DFT results

- LaGaF₆ in Fm3̄m: r2SCAN shifted to the HSE06 gap long-wavelength limit of the optical refractive index n∞ 1.39, electronic dielectric constant 1.92, index of refraction at 589 nm 1.39, Abbe number 89, E_onset (direct absorption, α = 1/μm) 9.08 eV, computed energy difference ΔE (absorption onset minus band gap) 0.13 eV